{"compound": "Zr3TiN5", "space_group": "Cmc2_1", "method": "DFT (r2SCAN)", "magnetic moment [μB per formula unit]": 0.00}
{"compound": "Na3Ba2Th3F18", "space_group": "Cm", "method": "r²SCAN+rVV10", "magnetic moment [μB per formula unit]": 0.00}
{"compound": "KNa2GdI6", "space_group": "C2", "method": "r²SCAN+rVV10", "magnetic moment [μB per formula unit]": 7.0}
{"compound": "NpH2", "space_group": "Fm-3m", "method": "PBEsol+SOC", "remark": "not the ground state; doubtful: differences from other cells or methods may come from unequal k-meshes, smearings or other settings", "magnetic moment [μB per formula unit]": 3.33}